Simulation summary

* Ag₂Cl₇KZn₂ (R32, no. 155): r2SCAN r2SCAN gap without SOC 3.60 eV
* Na₂O₃Zn₂ (P2₁/c, no. 14): AMSET (on r²SCAN's bands) electron mobility (μ_e) in the PD 43.3 cm²/Vs, hole mobility in the photodiode 5.1 cm²/Vs
* Ba₂Cu₂Se₅Zr (C2/m, no. 12): r²SCAN+rVV10 V_zz(Ba) -6.49 ×10²¹ V/m², EFG asymmetry parameter η at the Ba site 0.93, Ba quadrupolar coupling constant C_Q (absolute value) 37.1 MHz, highest-frequency Ba NQR line 21.0 MHz, V_zz(Cu) 1.59 ×10²¹ V/m², EFG asymmetry parameter η at the Cu site 0.05
* B18H16S2 (P21/c): r²SCAN+rVV10 E above hull 75 meV/atom, atomisation energy per atom 4.45 eV per atom, density 1.24 g cm⁻³
* CsCl-type TlBr (Pm-3m): r²SCAN+rVV10 shifted to the HSE06 gap long-wavelength limit of the optical refractive index n_∞ 2.40, electronic dielectric constant 5.77, index of refraction n for 589 nm light 2.58, photon energy hν at the 1 per micron onset of direct absorption 2.50 eV, calculated blueshift of the absorption onset from the bandgap 0.03 eV, photon energy hν at the 10 per micron onset of direct absorption 3.50 eV; vs observed: refractive index 2.338 (infrared), electronic permittivity 5.4 (square of refractive index)
* GeO₆Tc₂ (P3̄1m, no. 162): HSE06 calculated band gap 3.03 eV
* Ba₂NiO₃SbSc (P4/nmm, no. 129): r²SCAN+rVV10 density 6.16 g cm⁻³, energy relative to competing phases -16 meV/atom, atomisation energy per atom 5.65 eV per atom, DOS at E_F 0.27 per eV per atom
* Zr2Fe3Ga (P63/mmc): r2SCAN (remark: metallic, and in good metals electrons carry most of the heat) Pugh's ductility index (B/G) 1.76, v_l 5.54 km/s, v_t 3.15 km/s, mean sound velocity v_m 3.50 km/s, Debye temperature θ_D 421 K, amorphous limit of the lattice thermal conductivity 1.1 W/m·K
* Nb4GaC2As (P-6m2): r2SCAN optical reflectivity R at 450 nm 50 %, optical reflectivity R at 550 nm 52 %, optical reflectivity R at 633 nm 49 %, optical reflectivity R at 650 nm 49 %
* Al₂Ti₃ (R3̄m, no. 166): r2SCAN V_zz(Al) 1.37 ×10²¹ V/m², EFG asymmetry parameter η at the Al site 0.00, Al quadrupolar coupling constant C_Q (absolute value) 4.87 MHz, highest-frequency Al NQR line 1.46 MHz
* Ru2Ir (Cmcm): r2SCAN density 15.91 g cm⁻³, energy relative to competing phases -1 meV/atom, atomisation energy per atom 6.63 eV per atom, DOS at E_F 0.78 per eV per atom
* In₃₆ReSe₁₇Te₁₈ (P3m1, no. 156): r²SCAN+rVV10 shear modulus G 16 GPa, modulus of elasticity 41 GPa